Simulation summary

| Formula | Symmetry | Functional | Result |
|---|---|---|---|
| monoclinic O4Pb2Si | P21 | PBE | unit cell volume (14 atoms) 286.4 Å³ |
| tetragonal CSi2Sn | I-42d | PBEsol | volume of the conventional unit cell (Z = 4) 267.0 Å³; volume per atom 16.69 Å³ |
| NbWMo2Se8 | Pmm2 | GFN1-xTB (tight binding) | unit cell volume 227.1 Å³; number of formula units Z 1 |
| tetragonal CaInSY2 | P4/mmm | HSE06 | unit cell volume (5 atoms) 140.2 Å³; volume per atom 28.04 Å³ |